DFT results

| crystal | symmetry | theory | result |
|---|---|---|---|
| Bi₁₄O₁₆(SO₂)(SO₄)₄ | C2, monoclinic | DFT (r2SCAN) | me*[010] 0.70 m_0; electron m* at 5° relative to the a–b plane normal 1.1 m_0; electron effective mass at 5° from the a axis 4.5 m_0 |
| Zr3(AsO4)4(O2)2 | P-1 | DFT (r2SCAN) | electron effective mass me* along the a direction 37 m_0 |
| (CS₂)(S₁₂) | R3̄m, rhombohedral | r2SCAN+rVV10 | mn* parallel to the (001) plane 0.59 m_0; me* along c 1.1 m_0 |
| RhSbSe₄ | C2/m, monoclinic | r2SCAN+rVV10 | electron m* at 15° relative to the a–b plane normal 1.3 m_0; me*[010] 2.0 m_0; electron effective mass at 15° from the a axis 2.9 m_0 |
| Mg2FeV3O11 | P-1 | r2SCAN+U | me* along c 5.3 m_0 |
| bismuth iron chromium oxide (Bi₃FeCr₂O₁₂) | C2/c, monoclinic | r2SCAN+U | effective mass mn* for electrons 4° away from the c axis 1.9 m_0; effective mass of conduction electrons along a direction inclined 4° to the reciprocal lattice vector a* 7.0 m_0; me*[010] 12 m_0 |
| CuTaPS₅ | P1̄, triclinic | r2SCAN+rVV10 | electron effective mass me* along the a direction 0.59 m_0; electron effective mass m* along a direction tilted 9° from the reciprocal axis b* 3.0 m_0; electron m* at 3° relative to the a–b plane normal 13 m_0 |
| GeVMoO₆ | Pc, monoclinic | r2SCAN+U | me*[010] 2.1 m_0; electron effective mass at 4° from the a axis 4.8 m_0; electron m* at 4° relative to the a–b plane normal 9.1 m_0 |